Calculated properties

We ran r²SCAN+rVV10 on Bi2ScS4Br (Pnma) and found that its net spin moment is 0.0 μ_B/atom.

We ran DFT-r2SCAN on Ti2MnCoSb2 (R3m) (remark: doubtful) and found that its net spin moment is 0.3 μ_B/atom.

We ran rVV10 on a (0001) film of Ba2NiF6 (roughly 9 angstroms thick, using the ordered phase's crystallographic axes, outermost barium atoms replaced by calcium) and found that its net spin moment is 0.2 μ_B/atom.

When SrMnPb (P4/nmm) is calculated with DFT-HSE06 (remark: not the ground state), the net spin moment is 1.6 μ_B/atom.

When Sr2ScO3F (P4/nmm) is calculated with DFT-r2SCAN, the net spin moment is 0.0 μ_B/atom.

We ran DFT-r2SCAN on SrZn2MoN4 (P6522) and found that its net spin moment is 0.0 μ_B/atom.

When KPb4Sn10MoTe16 (P4/mmm) is calculated with r²SCAN+rVV10 (remark: the magnetic order is undecided), the net spin moment is 0.1 μ_B/atom.

We ran BEEF-vdW on MnCoNi4 (Pmm2) and found that its net spin moment is 1.3 μ_B/atom.

When BePo (F-43m) is calculated with HSE06+D3, the net spin moment is 0.0 μ_B/atom.

We ran r²SCAN+U+rVV10 on FeReF7 (C2221) and found that its net spin moment is 0.0 μ_B/atom.

When rutile-type CoF2 is calculated with revTPSS (remark: in its own antiferromagnetic order), the net spin moment is 0.0 μ_B/atom.

We ran r²SCAN+rVV10 on CsBeBr3 (R3m) and found that its net spin moment is 0.0 μ_B/atom.

When Ni3S4 (Fd-3m) is calculated with r²SCAN+rVV10, the net spin moment is 0.0 μ_B/atom.

When FrDy2AlO5 (P2) is calculated with DFT-r2SCAN (remark: 4f moments left out), the net spin moment is 0.0 μ_B/atom.

We ran DFT-r2SCAN on Y2Ge (Cmcm) (remark: the magnetic order is undecided) and found that its net spin moment is 0.0 μ_B/atom.

When LaMgSn (Pnma) is calculated with DFT-r2SCAN, the net spin moment is 0.3 μ_B/atom.

We ran HSE06+D3 on BaAg2Se2 (Pnma) and found that its net spin moment is 0.0 μ_B/atom.

We ran DFT-r2SCAN on Pu2Rh3Ga (R-3m) and found that its net spin moment is 1.7 μ_B/atom.

We ran DFT-PBEsol on BeMn3Te4 (P-4m2) (+1.5% uniaxial strain along [110]) and found that its net spin moment is 0.0 μ_B/atom.

We ran DFT-r2SCAN on SrMgCu4 (F-43m) and found that its net spin moment is 0.0 μ_B/atom.

We ran DFT-r2SCAN on Cs2LiVO4 (Cmc21) and found that its net spin moment is 0.0 μ_B/atom.

When Mn2RhTe6 (P-31m) is calculated with r²SCAN+rVV10, the net spin moment is 0.0 μ_B/atom.

We ran DFT-r2SCAN on CoSbTe (P2/m) and found that its net spin moment is 0.1 μ_B/atom.

When Bi13O20 (P23) is calculated with DFT-r2SCAN, the net spin moment is 0.0 μ_B/atom.